r2SCAN+rVV10 gives ZrBBi (space group P$\bar{3}$m1, no. 164) a cell volume of 115.7 Å³ and a number of atoms in the cell of 6.
optB88-vdW predicts that SrHOCl (space group P3m1) has a conventional cell volume (4 atoms) of 72.27 Å³.